When La4SnTe3 (space group I4/mmm) is calculated with r²SCAN+rVV10, the DOS(E_F) is 0.45 per eV per atom.

When pyrite-type silicon diphosphide is calculated with r2SCAN meta-GGA, the DOS(E_F) is 0.12 per eV per atom.

We ran r2SCAN meta-GGA on Nb12AlSn3 (space group Pmmm) and found that its DOS(E_F) is 1.40 per eV per atom.

When Zn6InGa2 (space group P4/mmm) is calculated with r2SCAN meta-GGA, the DOS(E_F) is 0.28 per eV per atom.

We ran r2SCAN meta-GGA on Ca5Mg2Al (space group Pbam) and found that its DOS(E_F) is 0.74 per eV per atom.

We ran r2SCAN meta-GGA on SrNbO3 (space group Cmcm) and found that its DOS(E_F) is 0.21 per eV per atom.

We ran r2SCAN meta-GGA on Sc2FePdC (space group P4/mmm) and found that its DOS(E_F) is 0.67 per eV per atom.

When Pd5SbSe (space group P4/mmm) is calculated with r2SCAN meta-GGA, the DOS(E_F) is 0.66 per eV per atom.